DFT results

CaGeZn in P$\bar{6}$m2, valence-band holes | r2SCAN + spin-orbit coupling (remark: The undoped crystal's own electrons and holes change the coefficient by 10 μV/K or more up to 10²¹ per cm³ at 300 K, up to 10²¹ at 600 K and up to 10²¹ at 900 K, and the second set's often at heavier doping and lower temperature too. Those values, of which some even have their sign reversed, hang on the overlap, and on giving electrons and holes the same relaxation time. r2SCAN can close a real gap. HSE06 gives these bands no gap) | Seebeck coefficient α for a doping density of 1e+18/cm³ at 600 K -7 uV/K | Seebeck coefficient α for a doping density of 1e+19/cm³ at 600 K -7 uV/K | Seebeck coefficient α for a doping density of 1e+20/cm³ at 600 K -6 uV/K | Seebeck coefficient α for a doping density of 1e+21/cm³ at 600 K 10 uV/K
Ba$_2$InS$_5$Y in Cmc2$_1$, negative charge carriers (e⁻) | HSE06 + spin-orbit coupling | Seebeck coefficient α for a doping density of 1e+18/cm³ at 600 K -463 uV/K | Seebeck coefficient α for a doping density of 1e+19/cm³ at 600 K -271 uV/K | Seebeck coefficient α for a doping density of 1e+20/cm³ at 600 K -121 uV/K
AgO$_8$P$_3$ in C2/m, valence-band holes | HSE06 + spin-orbit coupling (remark: The holes are so heavy that they may hop rather than move in bands, which the calculation assumes) | Seebeck coefficient α for a doping density of 1e+18/cm³ at 600 K 842 uV/K | Seebeck coefficient α for a doping density of 1e+19/cm³ at 600 K 643 uV/K | Seebeck coefficient α for a doping density of 1e+20/cm³ at 600 K 444 uV/K | Seebeck coefficient α for a doping density of 1e+21/cm³ at 600 K 242 uV/K
O$_2$SScY in P4mm, valence-band holes | r2SCAN + spin-orbit coupling | Seebeck coefficient α for a doping density of 1e+18/cm³ at 600 K 774 uV/K | Seebeck coefficient α for a doping density of 1e+19/cm³ at 600 K 576 uV/K | Seebeck coefficient α for a doping density of 1e+20/cm³ at 600 K 380 uV/K | Seebeck coefficient α for a doping density of 1e+21/cm³ at 600 K 195 uV/K
cubic struvite analogue CsMgAsO$_4$·6H$_2$O, valence-band holes | HSE06 + spin-orbit coupling (remark: The holes are so heavy that they may hop rather than move in bands, which the calculation assumes) | Seebeck coefficient α for a doping density of 1e+18/cm³ at 600 K 823 uV/K | Seebeck coefficient α for a doping density of 1e+19/cm³ at 600 K 625 uV/K | Seebeck coefficient α for a doping density of 1e+20/cm³ at 600 K 426 uV/K | Seebeck coefficient α for a doping density of 1e+21/cm³ at 600 K 226 uV/K
wurtz-stannite Ag$_2$S$_4$SiZn, negative charge carriers (e⁻) | HSE06 + spin-orbit coupling | Seebeck coefficient α for a doping density of 1e+18/cm³ at 600 K -399 uV/K | Seebeck coefficient α for a doping density of 1e+19/cm³ at 600 K -209 uV/K | Seebeck coefficient α for a doping density of 1e+20/cm³ at 600 K -69 uV/K
germanium-I, negative charge carriers (e⁻) | HSE06 + spin-orbit coupling | Seebeck coefficient α for a doping density of 1e+18/cm³ at 600 K -513 uV/K | Seebeck coefficient α for a doping density of 1e+19/cm³ at 600 K -318 uV/K | Seebeck coefficient α for a doping density of 1e+20/cm³ at 600 K -143 uV/K | Seebeck coefficient α for a doping density of 1e+21/cm³ at 600 K -64 uV/K
3R-molybdenum disulphide, valence-band holes | HSE06 + spin-orbit coupling | Seebeck coefficient α for a doping density of 1e+18/cm³ at 600 K 537 uV/K | Seebeck coefficient α for a doping density of 1e+19/cm³ at 600 K 340 uV/K | Seebeck coefficient α for a doping density of 1e+20/cm³ at 600 K 157 uV/K | Seebeck coefficient α for a doping density of 1e+21/cm³ at 600 K 50 uV/K